DFT-PBEsol run on LiIr (P-6m2, hexagonal) finished: elastic constant C33 = 219.3 GPa, elastic constant C44 = 26.78 GPa, Voigt-Reuss-Hill Poisson ratio ν_VRH = 0.314, polycrystalline longitudinal sound velocity = 4.442 km s⁻¹, S-wave velocity of the polycrystalline material = 2.312 km s⁻¹, Debye temperature Θ_D from the average sound velocity = 326.2 K